Computed values

rVV10 gives As1 S2 [C2/m, #12] (with the lattice vectors of SbS2) (remark: without LO-TO splitting) a highest-frequency Γ mode without LO–TO splitting of 444 cm-1.